- PdSe (space group P6_3/mmc): r²SCAN imaginary part of the interband dielectric function at 3 eV 4.8, imaginary part of the interband dielectric function at 5 eV 4.7
- Al2GaPdLa (space group Imm2): r²SCAN ρλ along the worst axis 16.1 ×10⁻¹⁶ Ω m²
- Bi24O37 (space group P1): r²SCAN bulk modulus K 41 GPa
- foordite (Nb2SnO6), vacant O site (VO), Wyckoff position 8f (0.07, 0.08, 0.59), at the chemical potential limit most favorable to the defect: r2SCAN with HSE06 band edges (remark: further charges may be stable) ΔEf(q = 0) with the Fermi energy at the VBM 2.21 eV
- ZnPt5 (space group C2/m): r²SCAN bulk modulus K 245 GPa
- PrKTe2 (space group R-3m): r2SCAN + spin-orbit coupling Seebeck coefficient at zero doping and T = 600 K -61 μV K⁻¹, Seebeck coefficient at zero doping and T = 900 K -141 μV K⁻¹
- Ti5Sn2As2 (space group Cmce): r²SCAN As 4s orbital occupancy per atom 1.5, normalized first moment of the occupied As 4s projected density of states about EF -12.24 eV, As 4p orbital occupancy per atom 3.8, normalized first moment of the occupied As 4p projected density of states about EF -4.40 eV
- BiSeBr (space group P63mc): r2SCAN+rVV10 energy separation between the two highest valence bands 0.23 eV
- V2MgO6 (space group C2/c): r²SCAN effective hole mass along a direction tilted 2° from the normal to the b–c plane 1.9 mₑ, effective mass of holes in the b direction 2.2 mₑ, hole effective mass at 2 degrees from the crystallographic c direction 21 mₑ
- RhRu2NpB2 (space group Cmmm): r²SCAN Rh 4d orbital occupancy per atom 8.1, normalized first moment of the occupied Rh 4d projected density of states about EF -3.19 eV, B 2p orbital occupancy per atom 2.3, normalized first moment of the occupied B 2p projected density of states about EF -4.08 eV
- Gd2Ge2O7 (space group C2/m): r²SCAN AFM ordering temperature (TN) 3.5 K, TMF 8.9 K, Curie-Weiss temperature θCW -8.8 K
- Pt2Sc2Ca (space group I4/mmm): r²SCAN intraband plasma frequency 3.42 eV, √⟨v_F²⟩ 3.87 ×10⁵ m/s, ρ0 × λ 18.1 ×10⁻¹⁶ Ω m², ωp,min 3.20 eV, largest principal value of ωp 3.81 eV, figure of merit ρλ along the optimal transport axis 15.6 ×10⁻¹⁶ Ω m²
- C12H16S2 (space group Pc): r2SCAN+rVV10 density of states effective mass for electrons 7.2 mₑ, effective DOS Nc (T = 300 K) 4.9e+20 per cm³, energy difference between the first and second conduction bands 0.00 eV, hole mass 7.3 mₑ, density of states effective mass of holes 5.7 mₑ, NV (300 K) 3.4e+20 per cm³
- InIrY4 (space group F-43m), Mössbauer signal from 193Ir nuclei: r²SCAN isomer shift (IS) at the Ir site relative to Ir metal 2.52 mm/s
- AgCuC (space group P2/m): r²SCAN net magnetic moment μ 0.00 μ_B/atom
- AlScPAs (space group I4_1md): PBEsol volume per atom 18.3 Å^3/atom
- β-Ga2O3/β-Al0.25Ga1.75O3 on β-Ga2O3(001): a dielectric-dependent hybrid + spin-orbit coupling ΔEc (second layer relative to the first layer) 0.177 eV, calculated Eg(first layer) 5.041 eV, calculated Eg(second layer) 5.231 eV
- Zn2HgCdTe4 (space group Pm), (001) in-plane biaxial strain of -1.2%: GLLB-SC orientationally averaged effective hole mass (harmonic average) 0.167 mₑ
- KRbS (space group Pnma), vacant Rb site (VRb): r2SCAN+rVV10 with HSE06 band edges (remark: further charges may be stable) ZPL (e⁻ capture at q = 0) 2.48 eV, relaxation energy for electron capture in charge state 0 0.56 eV, average phonon energy ⟨ħω⟩ for electron trapping at a defect of charge 0 18 meV, lower bound to the Huang-Rhys S factor for electron capture at a centre in charge state 0 30.4, classical NMP barrier (e⁻ capture, initial charge state 0) 1.66 eV, vertical emission energy for radiative electron capture by the 0 state 1.92 eV
- CuSc5S8 (space group F-43m), electrons: r2SCAN + spin-orbit coupling (remark: The undoped crystal's own electrons and holes change the coefficient by 10 μV/K or more up to 10¹⁸ per cm³ at 900 K, and the second set's often at heavier doping and lower temperature too. Those values hang on the gap, and on giving electrons and holes the same relaxation time. r2SCAN usually makes a gap too narrow. HSE06 gives these bands a gap of 2.09 eV) maximum PF/τ at 300 K 13 ×10¹⁰ W/(m K² s), maximum PF/τ at 600 K 34 ×10¹⁰ W/(m K² s), maximum PF/τ at 900 K 54 ×10¹⁰ W/(m K² s)
- MgAs2O6 (space group P-31m): r²SCAN elastic stiffness constant C11 383 GPa, elastic stiffness constant C12 144 GPa, elastic stiffness constant C13 55.4 GPa, elastic stiffness constant C33 198 GPa, elastic stiffness constant C44 63.0 GPa, elastic stiffness constant C15 1.6 GPa
- InLi2Cl3 (space group Immm): r²SCAN volume per atom 22.3 Å^3/atom
- Ti2ThO6 (space group C2/c): r²SCAN ε_inf 5.24, ε0 − ε∞ 28.9, index of refraction (n) 2.29, birefringence δ 0.219, reflectivity below the band gap 0.154, electronic polarizability 15.3 Å³ per formula unit
- GdNaCs2I6 (space group Fm-3m): r2SCAN+rVV10 density of states effective mass for electrons 26 mₑ, effective DOS Nc (T = 300 K) 3.3e+21 per cm³, CB1–CB2 separation within the CBM spin channel 0.04 eV, absolute energy difference between the majority- and minority-spin conduction band edges 0.71 eV, hole mass 1.3 mₑ, density of states effective mass of holes 4.9 mₑ